Compound & Space group & Functional & Result \\
\hline
trigonal Ca3P6O6N8 & P-3, trigonal & r2SCAN meta-GGA & average Bader charge of Ca 1.69 e; average Bader charge of P 3.71 e; average Bader charge of O -1.58 e; average Bader charge of N -2.23 e \\
KCuCoBr5 & C2/c & r²SCAN+U+rVV10 & average Bader charge of K 0.86 e; average Bader charge of Cu 0.84 e; average Bader charge of Co 1.08 e; average Bader charge of Br -0.56 e \\